Calculated properties

Formula & Space group & Case & Functional & Remark & Result \\
\hline
H8 K2 Mg1 N4 & P21/c, #14 & holes & HSE06 with spin–orbit coupling & The holes are so heavy that they may hop rather than move in bands, which the calculation assumes & thermopower at 600 K for a doping level of 1e+18 cm⁻³ 801 μV K⁻¹; thermopower at 600 K for a doping level of 1e+19 cm⁻³ 602 μV K⁻¹; thermopower at 600 K for a doping level of 1e+20 cm⁻³ 403 μV K⁻¹; thermopower at 600 K for a doping level of 1e+21 cm⁻³ 201 μV K⁻¹ \\
Rb3AlO3 & C2/m & - & r²SCAN & - & compression modulus 42 GPa \\
Ca2 I6 Sr1 & P-62m, #189 & - & MACE-MPA-0+D3(BJ) (machine-learned potential) & - & atomic volume 35.3 A^3/atom \\
In1 S2 Sc1 & R-3m, #166 & - & r²SCAN & - & max. polar LO freq. 363 cm^-1 \\